DFT results

(110)-oriented CaPtAl4 surface (Cmcm, no. 63), 8.1 Å film
functional: MS0
average DOS within approximately ±0.2 eV of the Fermi level: 0.414 states/eV per atom

Mg3IrAl3Ge2 (P-62m)
functional: r²SCAN
Fermi-level DOS including spin-orbit effects: 0.41 per eV per atom

(11-20)-oriented Sr2NiGe surface (R3m, no. 160), 8.4 Å film
functional: GGA-PBEsol
specific surface energy: 0.7 J/m^2

monoclinic HfO2 (P21/c), Lu on Hf's site next to Nb on Hf's site
functional: PBE0
(0/+) defect level above the top of the valence band: 0.66 eV
(-/0) defect level above the top of the valence band: 4.40 eV
(2-/-) defect level above the top of the valence band: 5.15 eV

SrPt4In6 (I-42m)
functional: r²SCAN
B0: 102 GPa

In4AlPSb4 (R3m, no. 160)
functional: DFT-LDA
remark: doubtful: it includes the strain energy of another functional's geometry
heat of formation: -0.1 eV/atom

Cs2SnSb2 (Ibam)
functional: rev-vdW-DF2
heat of formation: -0.4 eV/atom

NbNi4In (Cmcm)
functional: r²SCAN
interband ε2 at 3 eV: 23
interband ε2 at 5 eV: 7.7

Cd4SnSe5 (I4/mmm, no. 139), -1% uniaxial strain along [110]
functional: PET-MAD-S 1.6 (machine-learned potential)
remark: without LO-TO splitting
ω_max(Γ): 163 1/cm

a-Sb22Te65Se13
functional: r2SCAN+rVV10
remark: a learned potential made the glass
ρ: 5.750 g/cc
Young's modulus: 19.587 GPa
mean coordination number: 2.477
avg. bond length: 2.833 angstrom
formation energy relative to the pure elements: 0.021 eV/atom

CdZn3Se4 (P-4m2, no. 115)
functional: r2SCAN + spin-orbit coupling
S_undoped(900 K) with DOS scattering: -821 uV/K

Ra2CrPuO6 (Fm-3m, no. 225)
functional: r2SCAN+U
modulus of the Cr atomic spin moment with SO coupling: 2.48 μB
modulus of the Pu atomic spin moment with SO coupling: 2.48 μB
net spin moment with SOC: 0.18 μB per formula unit

LaBrI2 (Cmcm, no. 63), 2D form, 2 layers
functional: r2SCAN+D3(BJ)
cleaving energy: 0.2 J/m^2

WMo3Se8 (P-6m2), Se vacancy, site 2h at 1/3 2/3 0.44, in the growth that favours it most
functional: r2SCAN+rVV10 with HSE06 band edges
defect formation energy at the valence band maximum (q = 0): 2.16 eV
defect formation energy at the valence band maximum (q = -1): 3.07 eV
defect formation energy at the valence band maximum (q = -2): 4.54 eV

W3TeO12 (P1, no. 1)
functional: r²SCAN
energy above hull (E_hull): 15 meV/atom
atomization energy per atom: 5.72 eV/atom
mass density: 7.16 g/cc
ΔHf (incl. SOC): -1.937 eV/atom

LaGaAl2 (Amm2, no. 38)
functional: r²SCAN
mean Bader effective charge QB of La: 1.30 e
mean Bader effective charge QB of Ga: -1.01 e
mean Bader effective charge QB of Al: -0.14 e

La3SnO (Pm-3m), -0.8% biaxial strain in the (001) plane
functional: r²SCAN
frequency of the lowest Γ-point optical mode (negative values denote imaginary frequencies): 96.53 1/cm

Si2N2O (Cmc21, no. 36), gold interstitial migration, orthorhombic, charge state -1
functional: HSE
migration barrier height along [0 0 1]: 0.57 eV

C8H12N12 (P21/c, no. 14)
functional: r2SCAN+rVV10
average electron effective mass: 8.60 m₀

MgAl2Te3Se (P1)
functional: r2SCAN+rVV10
theoretical smallest valence-to-conduction band separation at the same k-point: 2.59 eV
theoretical Eg (with SOC): 2.37 eV

LaIr2Ge4 (Pnma)
functional: r²SCAN
density of states at the Fermi level: 0.27 per eV per atom

Mg3TcN4 (Pmn21, no. 31)
functional: r²SCAN
mean Bader atomic volume of magnesium: 5.4 Å3
mean Bader atomic volume of technetium: 12.2 Å3
mean Bader atomic volume of nitrogen: 18.4 Å3

Ta2GaSe2 (R-3m, no. 166)
functional: optB88-vdW
theoretical VBM–CBM gap: 0.0 eV

BiSbTe (Pnma, no. 62), electrons in the conduction band
functional: r2SCAN + spin-orbit coupling
remark: The undoped crystal's own electrons and holes change the coefficient by 10 μV/K or more up to 10²⁰ per cm³ at 300 K, up to 10²⁰ at 600 K and up to 10²⁰ at 900 K, and the second set's often at heavier doping and lower temperature too. Those values hang on the overlap, and on giving electrons and holes the same relaxation time. r2SCAN can close a real gap. HSE06 gives these bands no gap
thermopower S with 1e+18 carriers/cm³ at 300 K: -6 uV/K
thermopower S with 1e+19 carriers/cm³ at 300 K: -11 uV/K
thermopower S with 1e+20 carriers/cm³ at 300 K: -45 uV/K
thermopower S with 1e+21 carriers/cm³ at 300 K: -37 uV/K